DFT results

monoclinic Co2SbTe3 [Pm, monoclinic] / r2SCAN / single-crystal elastic constant C46 -3.6 GPa
orthorhombic VCr2Si [Ama2, orthorhombic] / r2SCAN / magnetization M 0.0 μ_B/atom
monoclinic Nb6C5 [C2/m, monoclinic], (1 3 1) surface plane, terminated by Nb6C5 over Nb6C5 / r2SCAN / mean tensile surface stress (τ11 + τ22)/2 3.9 N/m
hexagonal HfTi4Sn [P6/mmm, hexagonal] / r2SCAN / rigidity modulus 63.1 GPa / Young's modulus of elasticity 158 GPa / transverse contraction ratio 0.26 / volumetric mass density 7.28 g cm⁻³ / bulk modulus −V(∂P/∂V) 108 GPa / universal anisotropic index 0.59
hexagonal Na3La9O3(BO3)8 [P-62m, hexagonal] / HSE06 / computed minimum direct band gap 5.69 eV / computed energy gap including spin-orbit interaction 5.70 eV
cubic RuSe2, self-trapped hole polaron / r2SCAN (remark: no self-trapped carrier was found) / self-trapping energy EST 0.00 eV
cubic V6FePt [Pm-3, cubic] / r2SCAN / magnitude of the Fe spin magnetic moment with spin-orbit coupling 2.04 μB
orthorhombic Ca2ZnGa [Amm2, orthorhombic] / r2SCAN / wavelength at the reflectance minimum 530 nm / reflectance R(λ_dip) 51 %
YSc3O6 [P21/m], interstitial H / HSE06 / charge-state transition level (+/-) referenced to the VBM 3.60 eV / charge-state transition level (+/-) under the CBM 0.67 eV
MgTa4Ru5 [P4/mmm] / r2SCAN / single-crystal elastic constant C11 284 GPa / single-crystal elastic constant C12 195 GPa / single-crystal elastic constant C13 159 GPa / single-crystal elastic constant C33 300 GPa / single-crystal elastic constant C44 91.1 GPa / single-crystal elastic constant C66 106 GPa
monoclinic SnSbP [C2/m, monoclinic] / r2SCAN+rVV10 / computed energy gap including spin-orbit interaction 0.00 eV
tetragonal LaRuGa6 [P4/mmm, tetragonal] / r2SCAN / minimum Ga–Ga interatomic distance 2.42 Å / dNN(Ru–Ga) 2.54 Å / dNN(La–Ga) 3.27 Å